Calculated properties

compound & symmetry & case & method & mean density of states in a window of roughly ±0.2 eV centred on E$_{F}$ [states/eV per atom] & strain-induced change in total energy [meV per atom] & uniaxial tensile stress (negative in compression) [GPa] \\
\hline
WAl$_{5}$ & R32 & under uniaxial strain of +2.4% in the [1$\bar{1}$00] direction & GGA-PBEsol & 0.257 & 4.805 & 4.092 \\